DFT results

formula, space group, functional, result
ScSn2, "Cmcm, #63", r²SCAN, DOS at EF with SOC 0.42 per eV per atom
Sr3Pt4Ge2, "C2/m, #12", r²SCAN, DOS at EF with SOC 0.37 per eV per atom
V2WIr3, "P4/mmm, #123", r²SCAN, DOS at EF with SOC 0.88 per eV per atom; cohesive energy including spin-orbit coupling 6.46 eV/atom
CuTaNbS4, "P3m1, #156", r2SCAN+rVV10, DOS at EF with SOC 0.32 per eV per atom; cohesive energy including spin-orbit coupling 5.51 eV/atom
Ca2PtSi3, "P6/mmm, #191", r²SCAN, DOS at EF with SOC 0.26 per eV per atom; cohesive energy including spin-orbit coupling 4.72 eV/atom
V2Pt3Zn, "P4/mmm, #123", r²SCAN, DOS at EF with SOC 0.56 per eV per atom; cohesive energy including spin-orbit coupling 4.99 eV/atom
La5Sn3O, "I4/mcm, #140", r²SCAN, DOS at EF with SOC 0.47 per eV per atom
ScHfCr4, "F222, #22", r²SCAN, DOS at EF with SOC 1.02 per eV per atom; cohesive energy including spin-orbit coupling 3.84 eV/atom